formula	space group	method	result
CdMgGeO4	P4122	HSE06 hybrid DFT	conventional cell volume 318.6 Å³; number of formula units Z 4
AgW2	Fmmm	EAM (force field)	conventional cell volume (12 atoms) 202.0 Å³
Cu2Tl2STe	Amm2	HSE06 hybrid DFT	conventional cell volume (12 atoms) 353.5 Å³
Zn3Mg3S5Se	P1	GGA-PBEsol	conventional cell volume (12 atoms) 256.3 Å³; volume per atom 21.36 Å³
Mo4CP2	P-62m	GGA-PBE	conventional cell volume (21 atoms) 280.5 Å³
ScRb2IO6	R-3m	r2SCAN meta-GGA	conventional cell volume (hexagonal axes) 885.0 Å³; number of formula units Z 6; volume per atom 14.75 Å³
Ag4Pt3Pd	C222	PET-MAD-S 1.6 (machine-learned potential)	conventional cell volume (Z = 2) 258.6 Å³; volume per atom 16.16 Å³
HgZn3S4	P-43m	GGA-PBEsol	conventional cell volume (8 atoms) 165.3 Å³
Ba6Al4B14O33	P-1	RPBE	conventional cell volume (Z = 2) 1539 Å³; volume per atom 13.50 Å³
NbNiBa2O6	R-3m	r2SCAN+U	conventional cell volume (hexagonal axes, Z = 6) 835.2 Å³; volume per atom 13.92 Å³
Ti2Sm2O5S2	I4/mmm	MS2	conventional cell volume 333.7 Å³; number of formula units Z 2
magnesium silicon nitride	P3m1	DFT-LDA	conventional cell volume (Z = 1) 42.32 Å³; volume per atom 10.58 Å³
Sr2RuC18H18Br4Cl2	P-1	r2SCAN+rVV10	conventional cell volume (45 atoms) 536.4 Å³
TiCoSi	P-62m	MACE-MPA-0 (machine-learned potential)	conventional cell volume 116.4 Å³; number of atoms in the cell 9
hafnium titanate	Pmn21	GGA-PBE	conventional cell volume (12 atoms) 226.5 Å³
InAg2Ca	Fm-3m	GGA-PBEsol	conventional cell volume (16 atoms) 332.2 Å³
Ba4Pd4Li3CuZn4	R3m	BEEF-vdW	conventional cell volume (hexagonal axes) 1206 Å³; number of atoms in the cell 48
SnRhBa	P4/nmm	GGA-PBE	conventional cell volume (Z = 2) 177.1 Å³
gamma-indium monoselenide	-	revPBE+D3	conventional cell volume (hexagonal axes, Z = 6) 344.2 Å³
HgMo3Nb3	P4/nmm	r2SCAN meta-GGA	conventional cell volume 244.4 Å³; number of formula units Z 2
chalcopyrite silver gallium diselenide	I-42d	r2SCAN meta-GGA	conventional cell volume (Z = 4) 398.0 Å³
Zn2CuAu	Pmmn	r2SCAN meta-GGA	conventional cell volume (8 atoms) 112.8 Å³
Ni2TaP2	P-3m1	GGA-PBEsol	conventional cell volume 66.13 Å³; number of formula units Z 1
wurtzite aluminium phosphide	-	GGA-PBE	conventional cell volume (Z = 2) 83.44 Å³